Calculated properties

[HSE06] Pb4SSe2Te in R3m, under an applied pressure of 1.5 GPa: lowest optical phonon at the zone centre (negative if imaginary) = 34.70 cm⁻¹
[HSE06] Ba3Hf2PbO9 in P-3m1: calculated smallest direct gap = 4.868 eV
[r²SCAN] CaTi2SnO6 in Amm2: rms displacement along one axis at 298 K (Ca) = 0.087 Å, rms displacement along one axis at 298 K (Ti) = 0.071 Å, rms displacement along one axis at 298 K (Sn) = 0.084 Å, rms displacement along one axis at 298 K (O) = 0.091 Å
[r²SCAN+rVV10] Ca2(O2)Cl2 in C2/m: bulk modulus = 29 GPa